## NdNi₂Al₃ (P6/mmm)
r2SCAN results
EFG V<sub>zz</sub> (Al): -1.83 ×10²¹ V/m²
quadrupole asymmetry parameter for aluminum: 0.57
Al quadrupolar coupling constant C<sub>Q</sub> (absolute value): 6.48 MHz
position of the highest-frequency peak in the aluminum NQR spectrum: 1.84 MHz

## BaTm2Te4 (Pnma)
r²SCAN+rVV10 results
EFG V<sub>zz</sub> (Ba): 1.54 ×10²¹ V/m²
quadrupole asymmetry parameter for barium: 0.30
Ba quadrupolar coupling constant C<sub>Q</sub> (absolute value): 8.78 MHz
position of the highest-frequency peak in the barium NQR spectrum: 4.46 MHz

## Rb<sub>2</sub>K<sub>2</sub>CdSb<sub>2</sub> (No. 166)
r²SCAN+rVV10 results
EFG V<sub>zz</sub> (Rb): 0.94 ×10²¹ V/m²
quadrupole asymmetry parameter for rubidium: 0.00
Rb quadrupolar coupling constant C<sub>Q</sub> (absolute value): 3.03 MHz
position of the highest-frequency peak in the rubidium NQR spectrum: 1.51 MHz
EFG V<sub>zz</sub> (K): 2.70 ×10²¹ V/m²
quadrupole asymmetry parameter for potassium: 0.00

## C5H3CdN5O2 (P21/c)
r²SCAN+rVV10 results
EFG V<sub>zz</sub> (Cd): 6.03 ×10²¹ V/m²
quadrupole asymmetry parameter for cadmium: 0.51

## Y<sub>6</sub>Se<sub>3</sub>S<sub>2</sub> (No. 166)
r²SCAN+rVV10 results
EFG V<sub>zz</sub> (S): -0.63 ×10²¹ V/m²
quadrupole asymmetry parameter for sulfur: 0.00
S quadrupolar coupling constant C<sub>Q</sub> (absolute value): 1.06 MHz
position of the highest-frequency peak in the sulfur NQR spectrum: 0.530 MHz

## monostrontium ruthenate (No. 186)
r2SCAN results
EFG V<sub>zz</sub> (Sr): 2.05 ×10²¹ V/m²
quadrupole asymmetry parameter for strontium: 0.00
Sr quadrupolar coupling constant C<sub>Q</sub> (absolute value): 15.1 MHz
position of the highest-frequency peak in the strontium NQR spectrum: 2.52 MHz
EFG V<sub>zz</sub> (Ru): 10.3 ×10²¹ V/m²
quadrupole asymmetry parameter for ruthenium: 0.00

## Tl2HgZn2I6 (P-1)
r²SCAN+rVV10 results
EFG V<sub>zz</sub> (Tl): -7.89 ×10²¹ V/m²
quadrupole asymmetry parameter for thallium: 0.93
EFG V<sub>zz</sub> (Zn): -4.07 ×10²¹ V/m²
quadrupole asymmetry parameter for zinc: 0.77
Zn quadrupolar coupling constant C<sub>Q</sub> (absolute value): 12.0 MHz
position of the highest-frequency peak in the zinc NQR spectrum: 3.30 MHz

## TlBaO<sub>2</sub>Br (No. 63)
r2SCAN results
EFG V<sub>zz</sub> (Br): 6.12 ×10²¹ V/m²
quadrupole asymmetry parameter for bromine: 0.42
Br quadrupolar coupling constant C<sub>Q</sub> (absolute value): 45.7 MHz
position of the highest-frequency peak in the bromine NQR spectrum: 23.5 MHz
EFG V<sub>zz</sub> (O): 17.0 ×10²¹ V/m²
quadrupole asymmetry parameter for oxygen: 0.00

## MnCu<sub>5</sub>Au<sub>4</sub> (No. 12)
r2SCAN results
EFG V<sub>zz</sub> (Mn): 1.96 ×10²¹ V/m²
quadrupole asymmetry parameter for manganese: 0.66
Mn quadrupolar coupling constant C<sub>Q</sub> (absolute value): 15.7 MHz
position of the highest-frequency peak in the manganese NQR spectrum: 4.38 MHz

## CaTe<sub>2</sub>F<sub>10</sub> (No. 15)
r²SCAN+rVV10 results
EFG V<sub>zz</sub> (Ca): 1.32 ×10²¹ V/m²
quadrupole asymmetry parameter for calcium: 0.55
Ca quadrupolar coupling constant C<sub>Q</sub> (absolute value): 1.30 MHz
position of the highest-frequency peak in the calcium NQR spectrum: 0.269 MHz
EFG V<sub>zz</sub> (Te): -40.4 ×10²¹ V/m²
quadrupole asymmetry parameter for tellurium: 0.05

## ScZnAl (No. 187)
r2SCAN results
EFG V<sub>zz</sub> (Sc): -3.10 ×10²¹ V/m²
quadrupole asymmetry parameter for scandium: 0.00
Sc quadrupolar coupling constant C<sub>Q</sub> (absolute value): 16.5 MHz
position of the highest-frequency peak in the scandium NQR spectrum: 3.54 MHz
EFG V<sub>zz</sub> (Zn): 5.96 ×10²¹ V/m²
quadrupole asymmetry parameter for zinc: 0.00

## BaGeN2 (I-42d)
r2SCAN results
EFG V<sub>zz</sub> (Ba): 9.05 ×10²¹ V/m²
quadrupole asymmetry parameter for barium: 0.00
Ba quadrupolar coupling constant C<sub>Q</sub> (absolute value): 51.7 MHz
position of the highest-frequency peak in the barium NQR spectrum: 25.8 MHz
EFG V<sub>zz</sub> (Ge): 3.47 ×10²¹ V/m²
quadrupole asymmetry parameter for germanium: 0.00

## SrCa<sub>2</sub>Rh (No. 62)
r2SCAN results
EFG V<sub>zz</sub> (Sr): -4.59 ×10²¹ V/m²
quadrupole asymmetry parameter for strontium: 0.98
Sr quadrupolar coupling constant C<sub>Q</sub> (absolute value): 33.8 MHz
position of the highest-frequency peak in the strontium NQR spectrum: 5.17 MHz
EFG V<sub>zz</sub> (Ca): 2.70 ×10²¹ V/m²
quadrupole asymmetry parameter for calcium: 0.32

## Li2CoRh2O6 (C2/m)
r²SCAN+U results
EFG V<sub>zz</sub> (Li): 0.064 ×10²¹ V/m²
quadrupole asymmetry parameter for lithium: 0.06
Li quadrupolar coupling constant C<sub>Q</sub> (absolute value): 0.062 MHz
position of the highest-frequency peak in the lithium NQR spectrum: 0.031 MHz
EFG V<sub>zz</sub> (Co): -2.97 ×10²¹ V/m²
quadrupole asymmetry parameter for cobalt: 0.08

## NbRhPt (No. 63)
r2SCAN results
EFG V<sub>zz</sub> (Nb): -1.04 ×10²¹ V/m²
quadrupole asymmetry parameter for niobium: 0.09
Nb quadrupolar coupling constant C<sub>Q</sub> (absolute value): 8.07 MHz
position of the highest-frequency peak in the niobium NQR spectrum: 1.34 MHz
EFG V<sub>zz</sub> (Rh): -0.98 ×10²¹ V/m²

## NaBa3PaO6 (R-3c)
r2SCAN results
EFG V<sub>zz</sub> (Na): -0.70 ×10²¹ V/m²
quadrupole asymmetry parameter for sodium: 0.00
Na quadrupolar coupling constant C<sub>Q</sub> (absolute value): 1.75 MHz
position of the highest-frequency peak in the sodium NQR spectrum: 0.874 MHz
EFG V<sub>zz</sub> (Ba): -7.15 ×10²¹ V/m²
quadrupole asymmetry parameter for barium: 0.09

## YIrB<sub>4</sub> (No. 65)
r2SCAN results
EFG V<sub>zz</sub> (Y): 1.21 ×10²¹ V/m²

## Sr2GaSbS5 (Cmc21)
r2SCAN results
EFG V<sub>zz</sub> (Ga): -3.54 ×10²¹ V/m²
quadrupole asymmetry parameter for gallium: 0.20
Ga quadrupolar coupling constant C<sub>Q</sub> (absolute value): 14.6 MHz
position of the highest-frequency peak in the gallium NQR spectrum: 7.36 MHz
EFG V<sub>zz</sub> (Sb): -17.4 ×10²¹ V/m²
quadrupole asymmetry parameter for antimony: 0.06

## wurtz-kesterite Li<sub>2</sub>CoSnS<sub>4</sub>
r2SCAN results
EFG V<sub>zz</sub> (Co): -1.42 ×10²¹ V/m²
quadrupole asymmetry parameter for cobalt: 0.67
Co quadrupolar coupling constant C<sub>Q</sub> (absolute value): 14.4 MHz
position of the highest-frequency peak in the cobalt NQR spectrum: 2.93 MHz
EFG V<sub>zz</sub> (Sn): -0.75 ×10²¹ V/m²
quadrupole asymmetry parameter for tin: 0.20

## Mg<sub>3</sub>NbRh<sub>4</sub> (No. 139)
r2SCAN results
EFG V<sub>zz</sub> (Nb): 0.18 ×10²¹ V/m²
quadrupole asymmetry parameter for niobium: 0.00
Nb quadrupolar coupling constant C<sub>Q</sub> (absolute value): 1.41 MHz
position of the highest-frequency peak in the niobium NQR spectrum: 0.235 MHz
EFG V<sub>zz</sub> (Rh): 3.73 ×10²¹ V/m²
quadrupole asymmetry parameter for rhodium: 0.80

## Na2YF6 (P-62m)
r2SCAN results
EFG V<sub>zz</sub> (Na): 0.88 ×10²¹ V/m²
quadrupole asymmetry parameter for sodium: 0.00
Na quadrupolar coupling constant C<sub>Q</sub> (absolute value): 2.22 MHz
position of the highest-frequency peak in the sodium NQR spectrum: 1.11 MHz
EFG V<sub>zz</sub> (Y): -1.10 ×10²¹ V/m²
quadrupole asymmetry parameter for yttrium: 0.00

## ZrTaGe2Sb2 (P4mm)
r2SCAN results
EFG V<sub>zz</sub> (Zr): -2.67 ×10²¹ V/m²
quadrupole asymmetry parameter for zirconium: 0.00
Zr quadrupolar coupling constant C<sub>Q</sub> (absolute value): 11.4 MHz
position of the highest-frequency peak in the zirconium NQR spectrum: 3.41 MHz
EFG V<sub>zz</sub> (Ta): -17.5 ×10²¹ V/m²
quadrupole asymmetry parameter for tantalum: 0.00

## CsTl<sub>2</sub>CuBr<sub>5</sub> (No. 97)
r²SCAN+U+rVV10 results
EFG V<sub>zz</sub> (Tl): -7.62 ×10²¹ V/m²
quadrupole asymmetry parameter for thallium: 0.39
EFG V<sub>zz</sub> (Cu): -12.9 ×10²¹ V/m²
quadrupole asymmetry parameter for copper: 0.16
Cu quadrupolar coupling constant C<sub>Q</sub> (absolute value): 68.8 MHz
position of the highest-frequency peak in the copper NQR spectrum: 34.6 MHz

## Sc<sub>3</sub>RhZn<sub>8</sub> (No. 160)
r2SCAN results
EFG V<sub>zz</sub> (Rh): 0.97 ×10²¹ V/m²
quadrupole asymmetry parameter for rhodium: 0.00

## argyrodite-type Ag<sub>8</sub>SiS<sub>6</sub> (No. 33)
r2SCAN results
EFG V<sub>zz</sub> (Si): 0.59 ×10²¹ V/m²
quadrupole asymmetry parameter for silicon: 0.53

## Zr<sub>4</sub>Fe<sub>2</sub>N (No. 227)
r2SCAN results
EFG V<sub>zz</sub> (Fe): -1.39 ×10²¹ V/m²
quadrupole asymmetry parameter for iron: 0.10
EFG V<sub>zz</sub> (N): 0.38 ×10²¹ V/m²
quadrupole asymmetry parameter for nitrogen: 0.71
N quadrupolar coupling constant C<sub>Q</sub> (absolute value): 0.187 MHz
position of the highest-frequency peak in the nitrogen NQR spectrum: 0.174 MHz

## C<sub>8</sub>H<sub>10</sub>N<sub>4</sub>NiO<sub>6</sub> (No. 14)
r²SCAN+rVV10 results
EFG V<sub>zz</sub> (Ni): -2.07 ×10²¹ V/m²
quadrupole asymmetry parameter for nickel: 0.21
Ni quadrupolar coupling constant C<sub>Q</sub> (absolute value): 8.12 MHz
position of the highest-frequency peak in the nickel NQR spectrum: 4.09 MHz

## Bi<sub>2</sub>ReO<sub>6</sub> (No. 41)
r2SCAN results
EFG V<sub>zz</sub> (Bi): -37.6 ×10²¹ V/m²
quadrupole asymmetry parameter for bismuth: 0.40
Bi quadrupolar coupling constant C<sub>Q</sub> (absolute value): 383 MHz
position of the highest-frequency peak in the bismuth NQR spectrum: 63.1 MHz
EFG V<sub>zz</sub> (Re): -15.2 ×10²¹ V/m²
quadrupole asymmetry parameter for rhenium: 0.40

## C14H6CoKN2O8 (I41/a)
r²SCAN+rVV10 results
EFG V<sub>zz</sub> (K): -0.73 ×10²¹ V/m²
quadrupole asymmetry parameter for potassium: 0.00
K quadrupolar coupling constant C<sub>Q</sub> (absolute value): 1.07 MHz
position of the highest-frequency peak in the potassium NQR spectrum: 0.534 MHz
EFG V<sub>zz</sub> (Co): -9.15 ×10²¹ V/m²
quadrupole asymmetry parameter for cobalt: 0.00

## Y<sub>3</sub>Mg<sub>2</sub>Ni<sub>2</sub> (No. 65)
r2SCAN results
EFG V<sub>zz</sub> (Ni): 3.55 ×10²¹ V/m²
quadrupole asymmetry parameter for nickel: 0.47

## LiCo<sub>8</sub>O<sub>16</sub> (No. 1)
r²SCAN+U results
EFG V<sub>zz</sub> (Li): 0.072 ×10²¹ V/m²
quadrupole asymmetry parameter for lithium: 0.71
Li quadrupolar coupling constant C<sub>Q</sub> (absolute value): 0.069 MHz
position of the highest-frequency peak in the lithium NQR spectrum: 0.037 MHz

## Hf<sub>2</sub>NbCu (No. 123)
r2SCAN results
EFG V<sub>zz</sub> (Hf): 11.4 ×10²¹ V/m²
quadrupole asymmetry parameter for hafnium: 0.00
Hf quadrupolar coupling constant C<sub>Q</sub> (absolute value): 926 MHz
position of the highest-frequency peak in the hafnium NQR spectrum: 199 MHz
EFG V<sub>zz</sub> (Nb): 8.27 ×10²¹ V/m²
quadrupole asymmetry parameter for niobium: 0.00